{"compound": "HfSc3N4", "space_group": "Pm-3m", "method": "PBE", "unit cell volume [Å³]": 91.88, "number of formula units Z": 1, "volume per atom [Å³]": 11.48}
{"compound": "As₂TeS₂", "space_group": "No. 5", "method": "r2SCAN+rVV10", "cell volume (Z = 4) [Å³]": 528.6}
{"compound": "Ra₄SrO₅", "space_group": "No. 87", "method": "PET-MAD-S 1.6 (machine-learned potential)", "unit cell volume (20 atoms) [Å³]": 445.6, "volume per atom [Å³]": 22.28}
{"compound": "MgRh4Zn3", "space_group": "R-3m", "method": "PET-MAD-S 1.6 (machine-learned potential)", "conventional cell volume (hexagonal axes, 24 atoms) [Å³]": 325.9, "volume per atom [Å³]": 13.58}
{"compound": "HgMg₃S₂Se₂", "space_group": "No. 156", "method": "LDA", "volume of the unit cell [Å³]": 199.0, "number of formula units Z": 1}
{"compound": "Mn₃Fe₂B₂", "space_group": "No. 141", "method": "r²SCAN", "unit cell volume [Å³]": 279.7, "number of formula units Z": 4}
{"compound": "MgZr₃", "space_group": "No. 194", "method": "SG4", "conventional cell volume [Å³]": 174.5, "number of atoms in the cell": 8}
{"compound": "InGaAs₂", "space_group": "No. 8", "method": "MACE-MPA-0 (machine-learned potential)", "cell volume V [Å³]": 429.1, "number of formula units Z": 4}
{"compound": "PbGe2STe2", "space_group": "Cm", "method": "r²SCAN", "cell volume (Z = 2) [Å³]": 336.4}
{"compound": "Ho₂Mn₂O₇", "space_group": "No. 4", "method": "r2SCAN+U", "unit-cell volume [Å³]": 478.3, "number of formula units Z": 4, "volume per atom [Å³]": 10.87}
{"compound": "ordered W₀.₅Mo₀.₅AsI", "space_group": "No. 187", "method": "rev-vdW-DF2", "unit-cell volume (6 atoms) [Å³]": 130.2}
{"compound": "Np₄Zr₅C₅N₄", "space_group": "No. 139", "method": "r²SCAN", "cell volume V (36 atoms) [Å³]": 499.3, "volume per atom [Å³]": 13.87}
{"compound": "K₂SnCl₄ (potassium tetrachlorostannate(II))", "space_group": "No. 9", "method": "r²SCAN", "volume of the conventional unit cell [Å³]": 826.0, "number of atoms in the cell": 28, "volume per atom [Å³]": 29.50}
{"compound": "Cs₂SnCl₄Br₂", "space_group": "No. 139", "method": "MS-PBEl", "volume of the unit cell (Z = 2) [Å³]": 695.6}
{"compound": "BeSnBi2", "space_group": "P-1", "method": "r2SCAN+rVV10", "cell volume [Å³]": 1359, "number of atoms in the cell": 48, "volume per atom [Å³]": 28.31}
{"compound": "Sc4NiCu2Ga", "space_group": "R-3m", "method": "r²SCAN", "cell volume V (hexagonal axes, 24 atoms) [Å³]": 408.7}